r2SCAN+U+V predicts that Mn3As2 in P-3m1 (element: Mn) has a mean Hubbard parameter U from r2SCAN linear-response calculations of 4.88 eV and a mean extended Hubbard parameter V for metal–ligand pairs (r2SCAN, linear response) of 0.23 eV.
hybrid DFT (HSE06) predicts that high-temperature monoclinic BiPO4 has a calculated Eg (direct) of 5.58 eV.
at 0 K, r2SCAN gives Na2Ta2O5F2 in P21 a maximum clamped Pockels coefficient r^S of 16.39 pm/V, a maximum clamped n³r/ε (ε along the applied field) of 2.75 pm/V and a clamped (n³r)_max of 117.4 pm/V.
r2SCAN+rVV10 predicts that La2Te in I4/mmm has a heat of formation of -1.2 eV atom⁻¹.
DFT-PBEsol predicts that CaNi2Si in Pmma has a heat of formation of 0.0 eV atom⁻¹.
r2SCAN+rVV10 predicts that lithiated spinel LiVO2 has an atomic volume of 9 Å^3/atom.
hybrid DFT (HSE06) predicts that Tl2BaI4 in Cmmm has a calculated Eg (direct) of 3.11 eV.
DFT-PBEsol gives Pd2AuInSn in P3m1 an electron-phonon resistivity at 300 K of 17 μΩ-cm.
DFT (r2SCAN) predicts that AgP2O6 in Pbam has a total magnetic moment per atom of 0.0 μB per atom.
SevenNet-0 (machine-learned potential) predicts that AgBaAs in P-6m2 has a wavenumber of the lowest-lying optical phonon at the Brillouin zone centre (negative if imaginary) of 73.50 cm-1.
the filling of voids (a learned potential's choice of filling) gives Sr2Pt2In in Immm (element: H) a number of H atoms inserted per formula unit of 4.
DFT (r2SCAN) predicts that AlB2-type YB2 in P6/mmm (at 6 GPa) has an in-plane ρ0 × λ (⊥ c) of 10.80 10⁻¹⁶ Ω m² and an out-of-plane (c-axis) ρλ product of 14.88 10⁻¹⁶ Ω m².